{"formula": "4H-SiC", "sg": "P63mc", "case": "Mg on Si's site next to a vacancy of Si", "xc": "DFT-HSE06", "remark": "Mg_Si–v_Si can rearrange into a lower defect; another spin is within 0.1 eV", "net spin moment at charge +1 [μB]": 1}
{"formula": "wurtzite GaN", "sg": "P63mc", "case": "O on N's site next to interstitial N", "xc": "DFT-HSE06", "remark": "O_N–N_i(-2) has rearranged away from the named sites", "net spin moment at charge -2 [μB]": 0}
{"formula": "m-HfO2", "case": "C at the O position paired with N at the O position", "xc": "DFT-HSE06", "remark": "C_O–N_O(+7) may not be converged; a level of C_O–N_O may be missing", "net spin moment at charge +7 [μB]": 0}
{"formula": "monoclinic ZrO2", "case": "F at the O position paired with Sr at the Zr position", "xc": "DFT-HSE06", "net spin moment at charge -1 [μB]": 0}
{"formula": "α-quartz SiO2", "sg": "P3221", "case": "F on O's site next to Sn on Si's site", "xc": "DFT-HSE06", "remark": "the host may rearrange around F_O–Sn_Si(-1)", "net spin moment at charge -1 [μB]": 0}
{"formula": "bixbyite In2O3", "sg": "Ia-3", "case": "Si on In's site", "xc": "DFT-HSE06", "net spin moment at charge +1 [μB]": 0}
{"formula": "wurtzite AlN", "case": "Ga at the Al position paired with Si at the Al position", "xc": "DFT-HSE06", "net spin moment at charge +1 [μB]": 0, "net spin moment at charge -1 [μB]": 0}
{"formula": "HfZrO4", "sg": "Pc", "case": "Al on Hf's site next to Sr on Hf's site, an ordered alloy", "xc": "DFT-HSE06", "remark": "the host may rearrange around Al_Hf–Sr_Hf(-1)", "net spin moment at charge -1 [μB]": 0}